First-principles data

hexagonal MoN₂V (space group P-6m2, hexagonal) | PET-MAD-S 1.6 (machine-learned potential) | unit cell volume (Z = 1) 37.00 Å³ | volume per atom 9.250 Å³
monoclinic MgRb₂Se₆U₂ (space group C2/m, monoclinic) | r²SCAN+rVV10 | conventional cell volume (22 atoms) 705.3 Å³
TiTaNbN3 (space group C2/c) | DFT (PBEsol) | cell volume 242.8 Å³ | number of formula units Z 4 | volume per atom 10.12 Å³
Sc2Pt2In (space group P4/mbm) | PET-OMat-S (machine-learned potential) | cell volume V 194.5 Å³ | number of formula units Z 2
AgIn2 (space group P63/mmc) | r2SCAN meta-GGA | unit-cell volume 135.2 Å³ | number of formula units Z 2 | volume per atom 22.54 Å³
cubic IrMo₃ (space group Pm-3n, cubic) | rMS-RPBEl | volume of the conventional unit cell 122.0 Å³ | number of formula units Z 2
rhombohedral IrO₈P₂Rb (space group R-3, rhombohedral) | r2SCAN meta-GGA | unit-cell volume (hexagonal axes) 519.5 Å³ | number of atoms in the cell 36
ZrTiTe6 (space group Pm) | r²SCAN+rVV10 | unit-cell volume 227.4 Å³ | number of atoms in the cell 8 | volume per atom 28.43 Å³
Na3InF6 (space group P21/c) | r2SCAN meta-GGA | cell volume V 263.9 Å³ | number of formula units Z 2 | volume per atom 13.20 Å³
orthorhombic B₃Cr₂ (space group Cmcm, orthorhombic) | optB86b-vdW | cell volume (Z = 4) 156.2 Å³
rhombohedral Co₁₃Ta₁₁V₂ (space group R-3m, rhombohedral) | DFT (PBE) | unit cell volume (hexagonal axes) 1067 Å³ | number of formula units Z 3 | volume per atom 13.68 Å³
trigonal BaN₂Zn₂ (space group P-3m1, trigonal) | BEEF-vdW | volume of the unit cell (5 atoms) 77.05 Å³ | volume per atom 15.41 Å³
cubic CoNi (space group Pm-3m, cubic) | r²SCAN+rVV10 | cell volume (2 atoms) 21.72 Å³
B2 CoGa (space group Pm-3m, cubic) | r2SCAN meta-GGA | unit cell volume 23.30 Å³ | number of formula units Z 1
tetragonal Ba₂O₉SrTi₃ (space group P4/mmm, tetragonal) | rigid-ion Morse (force field) | volume of the conventional unit cell 188.6 Å³ | number of atoms in the cell 15 | volume per atom 12.58 Å³
orthorhombic AlAsGa₆Sb₆ (space group Imm2, orthorhombic) | HSE06 hybrid DFT | cell volume (28 atoms) 784.8 Å³ | volume per atom 28.03 Å³